Simulation summary

Calculations on Mo4Al (space group I4/m) with r²SCAN yield a ⟨q_Bader⟩(Mo) of -0.23 e and a ⟨q_Bader⟩(Al) of 0.91 e.

Calculations on CrSeI (space group Cmcm) with r2SCAN + SOC yield an orbital magnetic moment of chromium with spins along the a axis of 0.010 Bohr magnetons, an orbital magnetic moment of chromium with spins along the b axis of 0.014 Bohr magnetons and an orbital magnetic moment of selenium with spins along the b axis of 0.005 Bohr magnetons.

Calculations on Pt vacancy in antifluorite K2PtCl6 (space group Fm-3m) with HSE (remark: further charges may be stable) yield a (+2/0) CTL above the VBM of 1.39 eV, a (+2/0) CTL below the CBM of 1.68 eV, a (0/-1) CTL above the VBM of 2.36 eV, a (0/-1) CTL below the CBM of 0.70 eV, a (-1/-2) CTL above the VBM of 2.71 eV and a (-1/-2) CTL below the CBM of 0.36 eV.

With HSE, we obtain for CaTi2O5 (space group Cmcm) a calculated Eg (direct) of 4.73 eV and a bandgap calculated with spin–orbit coupling (SOC) of 4.69 eV.

Calculations on ScFe4Si2 (space group Pnnm) with r²SCAN (remark: metallic, and in good metals electrons carry most of the heat) yield a ratio of bulk to shear moduli (K/G) of 1.71, a longitudinal sound velocity of 6.51 km s⁻¹, a transverse acoustic velocity of 3.73 km s⁻¹, a vm of 4.15 km s⁻¹, a Debye temperature θD of 522 K and a glass limit of κ_lat of 1.4 W/m-K.

Calculations on Cu2Au3Ge (space group P4/mmm) with r²SCAN yield a Ge 4p orbital occupancy per atom of 2.6 and an occupied Ge 4p band center relative to the Fermi level of -4.07 eV.

Calculations on CaPdO(AsO4) (space group P-1) with r²SCAN yield a Pd 4d orbital occupancy per atom of 8.2, a band center ε_4d − E_VBM of occupied Pd states of -3.00 eV, an As 4s orbital occupancy per atom of 0.5, a band center ε_4s − E_VBM of occupied As states of -9.74 eV, an As 4p orbital occupancy per atom of 1.2 and a band center ε_4p − E_VBM of occupied As states of -6.06 eV.

With HSE, we obtain for Tl3In2Cl2Br3 (space group Cm) (+1.2% biaxial strain in the (001) plane) a calculated minimum direct band gap of 2.573 eV, a strain energy per atom of 0.772 meV per atom and a half-trace of the in-plane stress tensor (compression negative) of 0.283 GPa.

Calculations on a random alloy of V0.5Cr1.5O3 (space group R-3c) with r2SCAN+U yield a mixing enthalpy ΔH_mix of 5.4 meV per atom, a ΔH_mix/[x(1 − x)] of 0.072 eV per shared site, a ρ of 5.12 g/cc and a volume expansion relative to Vegard's rule of 0.1 %.

With r2SCAN+rVV10, we obtain for CuGaTeSe (space group Cc) (at 300 K) a cubic anharmonic force as a percentage of the harmonic force at classical thermal displacements of 21, a four-phonon percentage of the total scattering rate of heat-carrying phonons of 13 and a coherence contribution to lattice thermal conductivity in percent of 1.

Calculations on Mg5SSeTe3 (space group R3m) (-1.2% uniaxial strain along [1-100]) with r²SCAN yield a cell volume per atom of 29.6 Å³ per atom.

Calculations on Ca2Ge4AsP3 (space group Pm) with rVV10 yield a minimum optical phonon frequency ω_min at the Γ point (imaginary modes negative) of 69.39 cm-1.